* orthorhombic NbSr$_3$N$_3$ (Cmcm): GGA-PBEsol volume of the unit cell (Z = 4) 549.7 Å³, volume per atom 19.63 Å³
* monoclinic NbEuF$_7$ (P2$_1$/m): PBE+U volume of the unit cell 250.9 Å³, number of formula units Z 2
* rhombohedral cadmium metal (R$\bar{3}$m): r2SCAN+D3(BJ) volume of the unit cell (hexagonal axes, 3 atoms) 64.43 Å³
* hexagonal NbIn$_3$S$_2$ (P$\bar{6}$m2): r2SCAN+rVV10 volume of the unit cell 133.6 Å³, number of atoms in the cell 6
* HfTiNi2Si8 (P2/m): r²SCAN volume of the unit cell (12 atoms) 180.2 Å³
* tetragonal VNa$_2$KSe$_4$ (I$\bar{4}$2m): GGA-PBEsol volume of the unit cell 458.2 Å³, number of atoms in the cell 16
* tetragonal Pt$_4$Pd$_3$Nb (I4/mmm): r²SCAN volume of the unit cell 245.3 Å³, number of atoms in the cell 16
* tetragonal IrW$_2$Ta$_2$ (I4/mmm): r2SCAN+rVV10 volume of the unit cell 162.6 Å³, number of atoms in the cell 10, volume per atom 16.26 Å³
* orthorhombic BiIn$_3$Au$_2$Ag$_{10}$ (Pmmm): GGA-PBEsol volume of the unit cell (16 atoms) 292.1 Å³
* triclinic C$_{18}$H$_{16}$S$_2$ (P$\bar{1}$): r2SCAN+rVV10 volume of the unit cell (36 atoms) 331.6 Å³
* tetragonal Mn$_4$LuCaSi$_4$ (P4/mmm): r²SCAN volume of the unit cell (10 atoms) 167.4 Å³, volume per atom 16.74 Å³
* triclinic C$_{26}$H$_{29}$NO$_6$ (P1): r2SCAN+rVV10 volume of the unit cell (62 atoms) 518.9 Å³, volume per atom 8.370 Å³
* NaLiCu2S2 (Imm2): PET-OMat-S+D3(BJ) (machine-learned potential) volume of the unit cell 365.5 Å³, number of formula units Z 4
* tetragonal VSiSe (P4/nmm): r2SCAN+rVV10 volume of the unit cell 100.0 Å³, number of formula units Z 2
* Ag2HgSiS4 (I-4): r2SCAN+rVV10 volume of the unit cell 353.6 Å³, number of atoms in the cell 16
* monoclinic Zr$_3$HfO$_8$ (C2/m): GGA-PBEsol volume of the unit cell 258.4 Å³, number of formula units Z 2, volume per atom 10.77 Å³
* monoclinic In$_2$SbTe$_5$ (C2/m): r2SCAN+rVV10 volume of the unit cell 1117 Å³, number of formula units Z 4
* cubic Sn$_2$Ir (Fm$\bar{3}$m): GGA-PBE volume of the unit cell 266.4 Å³, number of formula units Z 4, volume per atom 22.20 Å³
* tetragonal Ti$_2$HfN$_3$ (I4/mmm): LDA volume of the unit cell 119.2 Å³, number of formula units Z 2, volume per atom 9.930 Å³
* MnBe2 (P63/mmc): GGA-PBE volume of the unit cell (12 atoms) 102.0 Å³
* monoclinic Mo$_2$S$_3$Te (Pm): r2SCAN+D3(BJ) volume of the unit cell 119.5 Å³, number of formula units Z 1, volume per atom 19.91 Å³
* LaRh2B2N (I4/mmm): GGA-PBEsol volume of the unit cell (Z = 2) 148.0 Å³
* rhombohedral Al$_4$N$_2$PAs (R3m): r²SCAN volume of the unit cell (hexagonal axes, 24 atoms) 370.7 Å³
* orthorhombic Mo$_2$NbGe$_2$Si$_4$ (Fmm2): r²SCAN volume of the unit cell (36 atoms) 515.9 Å³